Formula & Symmetry & Theory & Result \\
\hline
TiVMoIr & F-43m & DFT (r2SCAN) & elastic constant (C11) 471 GPa; elastic constant (C12) 136 GPa; elastic constant (C44) 96.4 GPa \\
La$_{2}$Y$_{3}$ScTe$_{6}$ & C2/m & r2SCAN+rVV10 & elastic constant (C46) -14.2 GPa \\
Sb & Imm2 & r2SCAN+rVV10 & elastic constant (C44) 7.9 GPa; elastic constant (C55) 7.8 GPa; elastic constant (C66) 11.8 GPa \\
Sc$_{8}$IrIn$_{2}$ & Immm & DFT (r2SCAN) & elastic constant (C11) 140 GPa; elastic constant (C12) 43.5 GPa; elastic constant (C13) 36.9 GPa; elastic constant (C22) 131 GPa; elastic constant (C23) 48.3 GPa; elastic constant (C33) 125 GPa \\
Sr$_{2}$Ni$_{2}$Ge$_{2}$N & C2/m & DFT (r2SCAN) & elastic constant (C46) 10.3 GPa \\
C$_{30}$H$_{22}$Br$_{8}$Cd$_{2}$N$_{4}$O$_{12}$ & P$\bar{1}$ & r2SCAN+rVV10 & elastic constant (C24) 0.6 GPa; elastic constant (C25) 1.1 GPa; elastic constant (C26) -5.9 GPa; elastic constant (C34) 3.3 GPa; elastic constant (C35) -3.2 GPa; elastic constant (C36) -0.5 GPa \\
Sn3TeSeS & P21/m & r2SCAN+rVV10 & elastic constant (C11) 30.3 GPa; elastic constant (C12) 23.4 GPa; elastic constant (C13) 22.5 GPa; elastic constant (C22) 67.3 GPa; elastic constant (C23) 19.9 GPa; elastic constant (C33) 45.1 GPa \\
Co$_{2}$As$_{2}$O$_{7}$ & Cm & r2SCAN+U & elastic constant (C11) 120 GPa; elastic constant (C12) 81.2 GPa; elastic constant (C13) 94.1 GPa; elastic constant (C22) 169 GPa; elastic constant (C23) 110 GPa; elastic constant (C33) 202 GPa \\
C12H12CdN12 & P-1 & r2SCAN+rVV10 & elastic constant (C24) -1.5 GPa; elastic constant (C25) -2.5 GPa; elastic constant (C26) -11.9 GPa; elastic constant (C34) -1.5 GPa; elastic constant (C35) -9.5 GPa; elastic constant (C36) -7.4 GPa \\
Sc$_{6}$As$_{2}$S & C2/m & DFT (r2SCAN) & elastic constant (C11) 104 GPa; elastic constant (C12) 54.0 GPa; elastic constant (C13) 59.7 GPa; elastic constant (C22) 162 GPa; elastic constant (C23) 54.2 GPa; elastic constant (C33) 157 GPa \\
Zr$_{6}$RhSe$_{2}$ & P$\bar{6}$2m & DFT (r2SCAN) & elastic constant (C11) 207 GPa; elastic constant (C12) 86.2 GPa; elastic constant (C13) 90.6 GPa; elastic constant (C33) 203 GPa; elastic constant (C44) 72.5 GPa \\
Ca$_{2}$TaMoO$_{6}$ & C2/m & r2SCAN+U & elastic constant (C46) -20.8 GPa \\